Simulation summary

[PBEsol] PtHf2Ge2 (C2/m, #12): unit cell volume = 348.0 Å³, number of atoms in the cell = 20
[r²SCAN+rVV10] SnAs2 (Pa-3, #205): unit cell volume (12 atoms) = 286.1 Å³
[r2SCAN] Ru3WSiGe (I4/mmm, #139): conventional cell volume (24 atoms) = 324.9 Å³
[r2SCAN] Rb3CsH4 (Pm-3m, #221): cell volume = 229.1 Å³, number of atoms in the cell = 8